First-principles data

With MS0, we obtain for trigonal BaPtTeS6 in #162 a cell volume V (18 atoms) of 484.0 Å³. With DFT (PBEsol), we obtain for orthorhombic La4Ga3Tl in #25 a cell volume V (8 atoms) of 223.4 Å³ and a volume per atom of 27.93 Å³. Calculations on SrNiIn2O5 in C2/m with r2SCAN+U yield a cell volume V (36 atoms) of 450.4 Å³. Calculations on cubic Sc2AgGa in #225 with r2SCAN+rVV10 yield a cell volume V of 308.0 Å³ and a number of formula units Z of 4. With DFT (PBEsol), we obtain for orthorhombic tin monosulfide in #62 a cell volume V of 187.8 Å³ and a number of formula units Z of 4. With DFT (r2SCAN), we obtain for cubic NbCoNiAl in #215 (remark: doubtful) a cell volume V (Z = 4) of 210.8 Å³. With MACE-MPA-0 (machine-learned potential), we obtain for hexagonal DyAuGe in #186 a cell volume V of 126.8 Å³ and a number of formula units Z of 2. Calculations on W5S8 in C2/m with DFT (PBEsol) yield a cell volume V (26 atoms) of 434.7 Å³ and a volume per atom of 16.72 Å³. Calculations on rhombohedral Ti2Nb2C3N in #166 with DFT (r2SCAN) yield a cell volume V (hexagonal axes) of 253.4 Å³ and a number of atoms in the cell of 24. Calculations on SnGe7Te8 in R3m with r2SCAN+rVV10 yield a cell volume V (hexagonal axes, 48 atoms) of 1339 Å³. With AM05, we obtain for sodium chloride a cell volume V of 184.3 Å³ and a number of atoms in the cell of 8. Calculations on monoclinic NbMoHfTiO8 in #3 with DFT (r2SCAN) yield a cell volume V of 155.2 Å³ and a number of atoms in the cell of 12. With r2SCAN+rVV10, we obtain for cubic LiLuTe6 in #221 a cell volume V (Z = 1) of 240.2 Å³ and a volume per atom of 30.03 Å³. Calculations on trigonal Au2PbSnO4 in #164 with DFT (LDA) yield a cell volume V of 128.7 Å³, a number of formula units Z of 1 and a volume per atom of 16.09 Å³. Calculations on trigonal CsLaPbF6 in #143 with hybrid DFT (HSE06) yield a cell volume V of 156.8 Å³ and a number of formula units Z of 1. With r2SCAN+U, we obtain for rhombohedral ZnSc2CrO6 in #146 a cell volume V (hexagonal axes) of 321.9 Å³ and a number of atoms in the cell of 30. Calculations on tetragonal CuAl2PN4 in #121 with DFT (r2SCAN) yield a cell volume V of 159.4 Å³ and a number of atoms in the cell of 16. Calculations on orthorhombic germanium selenide with rev-vdW-DF2 yield a cell volume V of 187.0 Å³ and a number of formula units Z of 4. Calculations on cubic Ba2ScPaO6 in #225 with DFT (r2SCAN) yield a cell volume V of 627.2 Å³, a number of formula units Z of 4 and a volume per atom of 15.68 Å³. Calculations on trigonal rubidium hexafluorozirconate in #164 with DFT (r2SCAN) yield a cell volume V (Z = 1) of 155.0 Å³. With vdW-DF3-opt2, we obtain for hexagonal lanthanum oxysulfide a cell volume V (5 atoms) of 97.60 Å³. With r2SCAN+D3(BJ), we obtain for Ta2CrS6 in P-31m a cell volume V of 173.7 Å³ and a number of atoms in the cell of 9. Calculations on orthorhombic Mo2WSn6 in #21 with PET-OMAD-S (machine-learned potential) yield a cell volume V of 343.6 Å³, a number of atoms in the cell of 18 and a volume per atom of 19.09 Å³. Calculations on orthorhombic AuAg4In in #65 with SevenNet-0 (machine-learned potential) yield a cell volume V of 224.0 Å³ and a number of formula units Z of 2.